| crystal | symmetry | case | method | S (600 K, doping 1e+18 cm⁻³) [μV/K] | S (600 K, doping 1e+19 cm⁻³) [μV/K] | S (600 K, doping 1e+20 cm⁻³) [μV/K] |
|---|---|---|---|---|---|---|
| indium molybdenum selenide InMo3Se3 | P6_3/m | positive charge carriers (holes) | HSE06 with spin–orbit coupling | 2 | 3 | 4 |